Computed values

Crystal; Symmetry; System; Functional; Remark; Result
spinel MgRh2O4; Fd-3m, #227; hole-type charge carriers; HSE06 with spin–orbit coupling; -; "highest power factor over relaxation time (300 K) 23 ×10¹⁰ W/(m K² s); highest power factor over relaxation time (600 K) 30 ×10¹⁰ W/(m K² s); highest power factor over relaxation time (900 K) 29 ×10¹⁰ W/(m K² s)"
AgCuZnGeTe4; I-4; holes; r2SCAN with spin–orbit coupling; The undoped crystal's own electrons and holes change the coefficient by 10 μV/K or more up to 10²⁰ per cm³ at 300 K, up to 10²⁰ at 600 K and up to 10²⁰ at 900 K, and the second set's often at heavier doping and lower temperature too. Those values, of which some even have their sign reversed, hang on the overlap, and on giving electrons and holes the same relaxation time. r2SCAN can close a real gap. HSE06 gives these bands a gap of 0.19 eV; "highest power factor over relaxation time (300 K) 5.1 ×10¹⁰ W/(m K² s); highest power factor over relaxation time (600 K) 20 ×10¹⁰ W/(m K² s); highest power factor over relaxation time (900 K) 37 ×10¹⁰ W/(m K² s)"
Zn2SnGeN4; Pmn21, #31; hole-type charge carriers; HSE06 with spin–orbit coupling; -; highest power factor over relaxation time (with a coefficient of at least 100 microvolt per K, 300 K) 5.7 ×10¹⁰ W/(m K² s)
CuP2; P21/c, #14; hole-type charge carriers; HSE06 with spin–orbit coupling; -; "highest power factor over relaxation time (300 K) 25 ×10¹⁰ W/(m K² s); highest power factor over relaxation time (600 K) 64 ×10¹⁰ W/(m K² s); highest power factor over relaxation time (900 K) 91 ×10¹⁰ W/(m K² s)"
ordered GeTe0.8Se0.2; C2/m, #12; hole-type charge carriers; r2SCAN with spin–orbit coupling; The undoped crystal's own electrons and holes change the coefficient by 10 μV/K or more up to 10¹⁸ per cm³ at 300 K, up to 10¹⁹ at 600 K and up to 10²⁰ at 900 K, and the second set's often at heavier doping and lower temperature too. Those values hang on the gap, and on giving electrons and holes the same relaxation time. r2SCAN usually makes a gap too narrow. HSE06 gives these bands a gap of 0.28 eV; "highest power factor over relaxation time (with a coefficient of at least 100 microvolt per K, 300 K) 8.0 ×10¹⁰ W/(m K² s); highest power factor over relaxation time (with a coefficient of at least 100 microvolt per K, 600 K) 77 ×10¹⁰ W/(m K² s)"
GaSe2; P-1; electrons; r2SCAN with spin–orbit coupling; The undoped crystal's own electrons and holes change the coefficient by 10 μV/K or more up to 10¹⁸ per cm³ at 900 K, and the second set's often at heavier doping and lower temperature too. Those values hang on the gap, and on giving electrons and holes the same relaxation time. r2SCAN usually makes a gap too narrow. HSE06 gives these bands a gap of 1.34 eV; "highest power factor over relaxation time (with a coefficient of at least 100 microvolt per K, 300 K) 3.5 ×10¹⁰ W/(m K² s); highest power factor over relaxation time (with a coefficient of at least 100 microvolt per K, 600 K) 17 ×10¹⁰ W/(m K² s); highest power factor over relaxation time (with a coefficient of at least 100 microvolt per K, 900 K) 40 ×10¹⁰ W/(m K² s)"
CaNb2F12; C2, #5; hole-type charge carriers; r2SCAN with spin–orbit coupling; The holes are so heavy that they may hop rather than move in bands, which the calculation assumes; "highest power factor over relaxation time (300 K) 3.7 ×10¹⁰ W/(m K² s); highest power factor over relaxation time (600 K) 4.0 ×10¹⁰ W/(m K² s); highest power factor over relaxation time (900 K) 4.2 ×10¹⁰ W/(m K² s)"
Na2CaP4O12; P4/nbm; holes; r2SCAN with spin–orbit coupling; -; "highest power factor over relaxation time (300 K) 4.4 ×10¹⁰ W/(m K² s); highest power factor over relaxation time (600 K) 7.1 ×10¹⁰ W/(m K² s)"
α-SnS; Pnma, #62; hole-type charge carriers; HSE06 with spin–orbit coupling; -; "highest power factor over relaxation time (600 K) 18 ×10¹⁰ W/(m K² s); highest power factor over relaxation time (900 K) 30 ×10¹⁰ W/(m K² s)"
Ga(NH3)F3; Aem2, #39; hole-type charge carriers; r2SCAN with spin–orbit coupling; The holes are so heavy that they may hop rather than move in bands, which the calculation assumes; "highest power factor over relaxation time (300 K) 19 ×10¹⁰ W/(m K² s); highest power factor over relaxation time (600 K) 20 ×10¹⁰ W/(m K² s); highest power factor over relaxation time (900 K) 20 ×10¹⁰ W/(m K² s)"
Au2S; Pn-3m; electrons; HSE06 with spin–orbit coupling; -; highest power factor over relaxation time (with a coefficient of at least 100 microvolt per K, 600 K) 35 ×10¹⁰ W/(m K² s)
Ba3MgGe2; Ibam; electrons; HSE06 with spin–orbit coupling; -; "highest power factor over relaxation time (with a coefficient of at least 100 microvolt per K, 300 K) 2.8 ×10¹⁰ W/(m K² s); highest power factor over relaxation time (with a coefficient of at least 100 microvolt per K, 600 K) 24 ×10¹⁰ W/(m K² s)"